{"compound": "wolframite InTaO4", "space_group": "P2/c", "method": "optB88-vdW", "volume of the conventional unit cell (Z = 2) [Å³]": 148.2}
{"compound": "Ba2Sr2ZnAu", "space_group": "No. 115", "method": "HSE06 hybrid DFT", "volume of the conventional unit cell [Å³]": 257.2, "number of atoms in the cell": 6}
{"compound": "Cd5S2SeTe2", "space_group": "R3m", "method": "Stillinger-Weber (force field)", "volume of the conventional unit cell (hexagonal axes) [Å³]": 864.5, "number of formula units Z": 3, "volume per atom [Å³]": 28.82}
{"compound": "lithium chromium titanate", "space_group": "No. 95", "method": "r²SCAN+U", "volume of the conventional unit cell [Å³]": 287.8, "number of atoms in the cell": 28}
{"compound": "EuHg", "space_group": "No. 166", "method": "r2SCAN meta-GGA", "volume of the conventional unit cell (hexagonal axes, 6 atoms) [Å³]": 196.6, "volume per atom [Å³]": 32.76}
{"compound": "Y2PtPdBi2", "space_group": "R3m", "method": "DFT (PBEsol)", "volume of the conventional unit cell (hexagonal axes) [Å³]": 437.5, "number of formula units Z": 3}
{"compound": "NbMo3", "space_group": "P4/mmm", "method": "optB86b-vdW", "volume of the conventional unit cell (4 atoms) [Å³]": 64.35, "volume per atom [Å³]": 16.09}
{"compound": "LaNb2O6", "space_group": "No. 51", "method": "r2SCAN meta-GGA", "volume of the conventional unit cell [Å³]": 249.5, "number of formula units Z": 2, "volume per atom [Å³]": 13.86}
{"compound": "Ra2YbWO6", "space_group": "No. 225", "method": "r²SCAN+U", "volume of the conventional unit cell (Z = 4) [Å³]": 610.0}
{"compound": "wurtzite SiGe", "method": "r²SCAN+rVV10", "volume of the conventional unit cell [Å³]": 85.11, "number of formula units Z": 2}
{"compound": "InAsO3", "space_group": "No. 62", "method": "r2SCAN meta-GGA", "volume of the conventional unit cell [Å³]": 250.8, "number of formula units Z": 4}
{"compound": "Al5BN6", "space_group": "No. 146", "method": "r2SCAN meta-GGA", "volume of the conventional unit cell (hexagonal axes, Z = 3) [Å³]": 344.4}